Compound & Space group & System & Functional & Bulk modulus [GPa] \\
\hline
La4PS3 & I4/mmm & - & HSE06 & 85 \\
MgZnC & P3m1 & 3 + 3 superlattice & SevenNet-l3i5 (machine-learned potential) & 120 \\